Computed values

ErCsS₂ (space group R3̄m) | r2SCAN+rVV10 | mean electron mass 0.46 electron masses
Hf₄BaSe₈ (space group R3̄m) | r2SCAN+rVV10 | energy of formation -1.65 eV per atom
W₄Ti₃ (space group R3̄m) | GGA-PBEsol | elastic constant C33 312.9 GPa | elastic constant C44 83.32 GPa | Poisson's ratio (Hill average) 0.335 | longitudinal speed of sound in a polycrystal 4.987 km/s | transverse speed of sound in a polycrystal 2.487 km/s | elastic Debye temperature 331.9 K
Pt5Ge2 (space group C2/c) | r2SCAN meta-GGA | mean Bader basin volume (Pt) 17.5 Å³ | mean Bader basin volume (Ge) 11.9 Å³
CsTlCaCl6 (space group P312) | r2SCAN+rVV10 | nearest neighbours (Tl–Cl) 2.61 Å | nearest neighbours (Ca–Cl) 2.73 Å | nearest neighbours (Cs–Cl) 3.43 Å
InSbTe₃ (space group P2₁/m) | r2SCAN+SOC (remark: The undoped crystal's own electrons and holes change the coefficient by 10 μV/K or more up to 10²⁰ per cm³ at 300 K, up to 10²¹ at 600 K and up to 10²¹ at 900 K, and the second set's often at heavier doping and lower temperature too. Those values, of which some even have their sign reversed, hang on the overlap, and on giving electrons and holes the same relaxation time. r2SCAN can close a real gap. HSE06 gives these bands no gap) | undoped Seebeck coefficient (third, 300 K) 17 μV/K | undoped Seebeck coefficient (third, 600 K) 1 μV/K | undoped Seebeck coefficient (third, 900 K) -23 μV/K
Bi2Se2S (space group Immm) | HSE06+SOC | undoped Seebeck coefficient (300 K) -28 μV/K | undoped Seebeck coefficient (600 K) -30 μV/K | undoped Seebeck coefficient (900 K) -59 μV/K
AgAlTe2 (space group P-4m2) | DD-r2SCANH with spin-orbit coupling | calculated band gap 1.56 eV [experimental value: AgAlTe2 (chalcopyrite, I-42d): band gap 2.35 eV]
BiMnCsCl₆ (space group P312) | HSE06 hybrid DFT | calculated widest gap near the Fermi level 4.796 eV | calculated gap between filled and empty levels 4.796 eV | largest spin moment on one atom 4.636 μB
Ca₂Ba₃Ge₂N₆ (space group C2/m), (112̄)-oriented surface | r2SCAN meta-GGA | surface ionization energy 2.44 eV
SnGe2I6 (space group Fdd2) | r2SCAN+rVV10 | bulk modulus 13 GPa
Pd₂NiCa₂ (space group Cmce), (010)-oriented surface, no spin | r2SCAN meta-GGA | surface energy 0.96 J/m²
SnMn₂MgO₆ (space group R3) | r2SCAN+U | bulk modulus 170 GPa
Sr₂BaAsN (space group P4/mmm), electrons as charge carriers | r2SCAN+SOC (remark: The undoped crystal's own electrons and holes change the coefficient by 10 μV/K or more up to 10¹⁸ per cm³ at 300 K, up to 10¹⁹ at 600 K and up to 10²⁰ at 900 K, and the second set's often at heavier doping and lower temperature too. Those values hang on the gap, and on giving electrons and holes the same relaxation time. r2SCAN usually makes a gap too narrow. HSE06 gives these bands a gap of 0.50 eV) | Seebeck coefficient at 900 K (doping 1e+18 per cm³) -42 μV/K | Seebeck coefficient at 900 K (doping 1e+19 per cm³) -67 μV/K | Seebeck coefficient at 900 K (doping 1e+20 per cm³) -144 μV/K
InNi₄BaO₇ (space group F4̄3m) | r2SCAN meta-GGA | volume 12.7 Å³ per atom
AlGa₂In₅N₈ (space group P3m1), +3.38% shear strain between [1-100] and [11-20] | HSE06 hybrid DFT | calculated smallest direct gap 1.200 eV | energy relative to the unstrained cell 3.576 meV/atom | shear stress 2.450 GPa
AmI3O9 (space group P21/c) | r2SCAN shifted to the HSE06 gap | onset of direct absorption at 1 per μm 3.38 eV | calculated onset above band gap 0.03 eV | onset of direct absorption at 10 per μm 6.01 eV | direct absorption at 589 nm 0.00 per μm | efficiency of an ideal solar cell 0.5 μm thick by direct absorption 1.4 %
LaVOSe2 (space group C2/m) | r2SCAN meta-GGA | states at the Fermi level 0.078 per eV per atom
PdPtRhZr (space group Pmmm) | GGA-PBEsol | bulk modulus 229 GPa
InAl2BAs4 (space group Amm2) | PET-MAD-S 1.6 (machine-learned potential) | volume 21.8 Å³ per atom
VPuO₅ (space group C2/c) | r2SCAN+U | electrons per atom (filled shells, Pu 6d) 1.4 | band centre from the valence band top (filled shells, Pu 6d) -3.44 eV | electrons per atom (filled shells, Pu 5f) 4.6 | band centre from the valence band top (filled shells, Pu 5f) -2.05 eV | electrons per atom (filled shells, V 3d) 2.9 | band centre from the valence band top (filled shells, V 3d) -3.58 eV
SnPdSe₂ (space group R3̄m) | r2SCAN+rVV10 | shear modulus 33 GPa | Young's modulus 87 GPa
zinc-blende gallium(III) antimonide | r2SCAN meta-GGA | energy of formation -0.23 eV per atom [experimental value: formation enthalpy -41.86 kJ/mol, or -0.2169 eV/atom (298 K)]
La₃CBr₅ (space group C2/c) | r2SCAN+rVV10 | electrons per atom (filled shells, La 5d) 1.8 | electrons per atom (filled shells, La 4f) 0.2 | band centre from the valence band top (filled shells, La 4f) -1.18 eV | electrons per atom (filled shells, C 2p) 3.2 | band centre from the valence band top (filled shells, C 2p) -0.30 eV | electrons per atom (filled shells, Br 4p) 5.4
Y2Mg3Au9 (space group C222) | r2SCAN meta-GGA | electrons per atom (filled shells, Y 4d) 2.2 | band centre from the Fermi level (filled shells, Y 4d) -2.99 eV | electrons per atom (filled shells, Au 5d) 9.7 | band centre from the Fermi level (filled shells, Au 5d) -4.88 eV
SnIn₂Te (space group I4̄2d) | PET-OMAD-S (machine-learned potential) | shear modulus (Hill average) 13.57 GPa | Young's modulus (Hill average) 36.01 GPa | elastic constant C11 45.89 GPa | elastic constant C12 29.86 GPa | elastic constant C13 28.52 GPa | elastic constant C33 46.24 GPa
ZnTaZr₂ (space group P4/mmm) | r2SCAN meta-GGA | mean interband ε2 from 800 to 2500 nm 33
VB₂O₄ (space group C2/c), (010)-oriented surface, terminated by VO₂ over 2 B | r2SCAN+U | surface energy 1.08 J/m²
AlPt₅Mg₄ (space group P4/mmm) | r2SCAN meta-GGA | states at the Fermi level per eV per atom of its element (Pt 5d) 0.20 | states at the Fermi level per eV per atom of its element (Al 3p) 0.28
Co₂Ca₃Si₄O₁₄ (space group C2/c) | r2SCAN+U | effective density of valence states at 300 K 3.8e+20 per cm³ | distance to the next valence band of its spin 0.02 eV | distance to the valence top of the other spin 0.32 eV
Sr2Ti6O13 (space group C2/m) | r2SCAN+U | hole mass (along b) 3.8 m_e
c-boron nitride, S(N)-C(B) | PBE0 (remark: C_B–S_N can rearrange into a lower defect) | binding energy (positive if they attract) (C_B(+1) + S_N(+1) → C_B–S_N(+2)) -0.57 eV | binding energy (positive if they attract) (C_B(0) + S_N(+1) → C_B–S_N(+1)) 0.71 eV